First-principles data

DD-RSH-CAM gives Cu on Zn's site in Cu2ZnSnS4 [Pmn21] a transition level above valence band (0/-1) of 0.92 eV and a transition level below conduction band (0/-1) of 0.77 eV.

DFT (r2SCAN) gives Pd8AuBi2 [Imm2, #44] an interband ε2 (3 eV) of 11 and an interband ε2 (5 eV) of 6.2.

r2SCAN+rVV10 predicts that NaBr(110)/AgYTe2(001), coincidence cell 2 has a work of separation of 0.427 J/m², a shortest distance across of 2.90 Å and an interface dipole of -1.52 eV.

DFT (r2SCAN) gives phenakite (Be2SiO4) (600 K) a cubic forces at classical thermal displacements percent of harmonic of 18, a four phonon percent of heat carrying phonons scattering of 6 and a tunnelling percent of conductivity of 6.

r2SCAN with HSE06 band edges predicts that a vacancy on the Al sublattice (V_Al) in AgCuAl2S4 [I-42m, #121] has a unpaired electrons (charge 0) of 3, a unpaired electrons (charge -1) of 0.00, a unpaired electrons (charge -2) of 1 and a unpaired electrons (charge -3) of 0.00.

DFT (r2SCAN) gives VFeAs2 [Pmn21, #31] a log moment slope with log volume of 0.83 and a hydrostatic bulk modulus of 122 GPa.

r2SCAN+rVV10 gives ordered RbI0.625Br0.375 [R-3m, #166] a mean Bader basin volume (Rb) of 30.4 Å³, a mean Bader basin volume (I) of 63.0 Å³ and a mean Bader basin volume (Br) of 51.1 Å³.

DFT (r2SCAN) gives La2YB10O19 [C2, #5] an electrons per atom (filled shells, La 5d) of 0.9, a band centre from the Fermi level (filled shells, La 5d) of -8.36 eV, an electrons per atom (filled shells, La 4f) of 0.3, a band centre from the Fermi level (filled shells, La 4f) of -3.31 eV, an electrons per atom (filled shells, Y 4d) of 1.2 and a band centre from the Fermi level (filled shells, Y 4d) of -5.87 eV.